Q: What does DFT-HSE06 give for Ca2LiN3Si in C2/m?
A: The unit cell volume is 349.2 Å³, the number of atoms in the cell is 28 and the volume per atom is 12.47 Å³.

Q: What does PET-OMAD-S (machine-learned potential) give for SiTa in Cmmm?
A: The unit cell volume is 61.55 Å³ and the number of atoms in the cell is 4.

Q: What does DFT-r2SCAN give for As3KPd5 in Cmcm?
A: The unit cell volume is 674.3 Å³, the number of atoms in the cell is 36 and the volume per atom is 18.73 Å³.

Task: estimate the r2SCAN+rVV10 result for lead titanate in R-3.
Answer: volume of the unit cell (hexagonal axes) 456.3 Å³ and number of atoms in the cell 30

Task: estimate the DFT-r2SCAN result for BiOY2 in P4/nmm.
Answer: cell volume V (8 atoms) 178.9 Å³ and volume per atom 22.36 Å³

Q: What does DFT-PBE give for rock-salt vanadium nitride?
A: The conventional cell volume is 70.19 Å³, the number of atoms in the cell is 8 and the volume per atom is 8.774 Å³.

Q: What does DFT-r2SCAN give for SrCaAuP in Cm?
A: The cell volume (16 atoms) is 472.2 Å³.

Q: What does PET-OMat-S (machine-learned potential) give for Ga5ScTi4 in P4/mmm?
A: The volume of the unit cell (Z = 1) is 163.1 Å³.

Task: estimate the r2SCAN+SOC result for AgSr2Zn in P4/mmm.
Answer: unit cell volume 117.6 Å³ and number of formula units Z 1

Q: What does r2SCAN+rVV10 give for lithium hydrogen tartrate in P21?
A: The cell volume (32 atoms) is 291.5 Å³.

Task: estimate the DFT-r2SCAN result for Yb3Rh4Ge13 in Pm-3n.
Answer: volume of the unit cell (Z = 2) 718.8 Å³

Task: estimate the r2SCAN+rVV10 result for GeSb2SeTe3 in R3m.
Answer: unit cell volume (hexagonal axes) 624.3 Å³ and number of atoms in the cell 21